First-principles data

r2SCAN gives Y₂MnNi₂ in Immm a principal EFG component Vzz at the Ni site of 2.73 ×10²¹ V/m², an asymmetry parameter of the electric field gradient at Ni of 0.07, an absolute value of eQV_zz/h at the nickel nucleus of 10.7 MHz and a highest-frequency Ni NQR line of 5.35 MHz.
r2SCAN predicts that LaNi₂Si₃ in I4/mmm has a principal EFG component Vzz at the La site of 2.85 ×10²¹ V/m², an asymmetry parameter of the electric field gradient at La of 0.00, an absolute value of eQV_zz/h at the lanthanum nucleus of 14.2 MHz and a highest-frequency La NQR line of 3.04 MHz.